compound; symmetry; theory; result; expt.
LiTl2AsS4; Fddd; r2SCAN+rVV10; "E above hull 71 meV atom⁻¹; cohesive energy (E_coh) 3.21 eV atom⁻¹; theoretical density 4.96 g/cm^3; formation energy E_f calculated with spin–orbit coupling (SOC) -0.455 eV atom⁻¹"; -
BaAg₂(CO₃)₂; P3̄, trigonal; r2SCAN+rVV10; "E above hull 121 meV atom⁻¹; cohesive energy (E_coh) 5.22 eV atom⁻¹; theoretical density 4.76 g/cm^3"; -
ordered SrTe₀.₅S₀.₅; P4/mmm, tetragonal; r2SCAN+rVV10; "E above hull 106 meV atom⁻¹; cohesive energy (E_coh) 4.53 eV atom⁻¹; theoretical density 4.29 g/cm^3; formation energy E_f calculated with spin–orbit coupling (SOC) -2.154 eV atom⁻¹"; -
KRaYB6O12; R3; r²SCAN; "E above hull 9 meV atom⁻¹; cohesive energy (E_coh) 6.56 eV atom⁻¹; theoretical density 3.78 g/cm^3; formation energy E_f calculated with spin–orbit coupling (SOC) -2.861 eV atom⁻¹"; -
CoCrF₆; P1̄, triclinic; r2SCAN+U; "E above hull 0.0 meV atom⁻¹; theoretical density 4.03 g/cm^3"; -
Li₂EuScF₈; I4̄, tetragonal; r²SCAN; "E above hull 7 meV atom⁻¹; cohesive energy (E_coh) 5.17 eV atom⁻¹; theoretical density 4.40 g/cm^3"; -
LiAg₂BrCl₂; Cmc2₁, orthorhombic; r2SCAN+rVV10; "E above hull 82 meV atom⁻¹; cohesive energy (E_coh) 3.01 eV atom⁻¹; theoretical density 4.36 g/cm^3"; -
Bi₃In₅S₁₂; C2/m, monoclinic; r²SCAN; "E above hull 10 meV atom⁻¹; cohesive energy (E_coh) 3.35 eV atom⁻¹; theoretical density 5.60 g/cm^3; formation energy E_f calculated with spin–orbit coupling (SOC) -0.587 eV atom⁻¹"; -
CoAuS₂; P6₃/mmc, hexagonal; r²SCAN; "E above hull 0.0 meV atom⁻¹; cohesive energy (E_coh) 3.95 eV atom⁻¹; theoretical density 7.89 g/cm^3; formation energy E_f calculated with spin–orbit coupling (SOC) -0.433 eV atom⁻¹"; -
MgIn2S4; P-1; r2SCAN+rVV10; "E above hull 24 meV atom⁻¹; cohesive energy (E_coh) 3.81 eV atom⁻¹; theoretical density 3.82 g/cm^3"; MgIn2S4 (spinel, Fd-3m): density 4.132 g/cm³ (X-ray density)
AgMnHF₆; P1, triclinic; r2SCAN+U; "E above hull 40 meV atom⁻¹; theoretical density 4.12 g/cm^3"; -
Rb₃K₄AgBr₈; C2/m, monoclinic; r2SCAN+rVV10; "E above hull 44 meV atom⁻¹; cohesive energy (E_coh) 3.07 eV atom⁻¹; theoretical density 3.42 g/cm^3"; -
BiGaO3; Pcca; r²SCAN; "E above hull 16 meV atom⁻¹; cohesive energy (E_coh) 4.41 eV atom⁻¹; theoretical density 7.79 g/cm^3; formation energy E_f calculated with spin–orbit coupling (SOC) -1.593 eV atom⁻¹"; -
Cs₂CuVCl₆; P3̄m1, trigonal; r2SCAN+U+rVV10; "E above hull 0.0 meV atom⁻¹; theoretical density 3.78 g/cm^3"; -
NaPu(HF₂)₂F₂; P2₁/c, monoclinic; r2SCAN+U; "E above hull 71 meV atom⁻¹; theoretical density 4.96 g/cm^3"; -
RaLa₃Ni₂O₈; Amm2, orthorhombic; r2SCAN+U; "E above hull 36 meV atom⁻¹; theoretical density 7.57 g/cm^3; formation energy E_f calculated with spin–orbit coupling (SOC) -2.773 eV atom⁻¹"; -